formula; symmetry; system; theory; remark; result
Mg2Ag8In; Imm2; -; DFT (r2SCAN); -; "EFG Vzz (Mg) 1.19 ×10²¹ V/m²; (Vxx − Vyy)/Vzz at the Mg site 0.60; absolute value of the nuclear quadrupole coupling constant of magnesium 5.71 MHz; highest-frequency Mg NQR line 1.61 MHz; EFG Vzz (In) 5.40 ×10²¹ V/m²; (Vxx − Vyy)/Vzz at the In site 0.99"
Ta3GeC(1 3 1) surface; Cmcm; -; DFT (r2SCAN); -; electron work function 4.2 eV
TaNb2C2; Immm; -; DFT (r2SCAN); -; "N(EF) with SOC 0.34 per eV per atom; cohesive energy including spin-orbit coupling 7.73 eV per atom"
CH3N3O2Se; P-1; (010) biaxial strain, ε∥ = +1.6%, ε⊥ = 0; HSE06+D3; -; "average nearest-neighbour interatomic distance 1.267 angstrom; minimum first-shell coordination distance d_min of C 1.088 angstrom; maximum first-shell C–neighbour separation r_max 1.090 angstrom"
BaAg2PbCl6; R3; -; r²SCAN shifted to the HSE06 gap + SOC; -; "absorption threshold for vertical transitions at α = 1 μm⁻¹ 3.65 eV; calculated onset energy in excess of the band gap Eg 0.22 eV; absorption threshold for vertical transitions at α = 10 μm⁻¹ 4.54 eV; linear absorption coefficient (direct transitions, 589 nm) 0.00 per μm; ideal solar cell efficiency for a 0.5 μm thick absorber with direct absorption only 0.6 %"
CuPt-ordered InGaP2; -; -; r²SCAN + SOC; -; "electrical conductivity per relaxation time σ/τ of the undoped material at 600 K 0.00012 ×10¹⁸ per Ω m s; electrical conductivity per relaxation time σ/τ of the undoped material at 900 K 0.0072 ×10¹⁸ per Ω m s"
GaRhO3; R-3; (10-14) surface, ending in O over 2 O, from the bulk band edges; hybrid DFT (HSE06); -; E_vac − E_CBM 4.2 eV
Ba2Ag2SbP; P-6m2; negative charge carriers (e⁻); r²SCAN + SOC; The undoped crystal's own electrons and holes change the coefficient by 10 μV/K or more up to 10¹⁸ per cm³ at 300 K, up to 10²⁰ at 600 K and up to 10²⁰ at 900 K, and the second set's often at heavier doping and lower temperature too. Those values, of which some even have their sign reversed, hang on the gap, and on giving electrons and holes the same relaxation time. r2SCAN usually makes a gap too narrow. HSE06 gives these bands a gap of 0.38 eV; "Seebeck coefficient S at T = 600 K and doping concentration 1e+18 cm⁻³ -7 μV K⁻¹; Seebeck coefficient S at T = 600 K and doping concentration 1e+19 cm⁻³ -132 μV K⁻¹; Seebeck coefficient S at T = 600 K and doping concentration 1e+20 cm⁻³ -237 μV K⁻¹; Seebeck coefficient S at T = 600 K and doping concentration 1e+21 cm⁻³ -113 μV K⁻¹"